| compound | symmetry | method | result |
|---|---|---|---|
| monoclinic Er5S7 | C2/m | DFT (r2SCAN) | closest Er–S contact distance 2.64 Å |
| tetragonal Ir9FeTa2 | P4/mmm | DFT (r2SCAN) | closest Fe–Ir contact distance 2.71 Å; d_NN(Ir–Ir) 2.71 Å; closest Ta–Ir contact distance 2.72 Å |